We ran r²SCAN on Mg₂ZnAl₃ (Cm) and found that its ε_2^inter(0.5 eV) is 16, its ε_2^inter(0.75 eV) is 22, its ε_2^inter(1 eV) is 32, its ε_2^inter(1.25 eV) is 36, its ε_2^inter(1.5 eV) is 57 and its ε_2^inter(2 eV) is 57.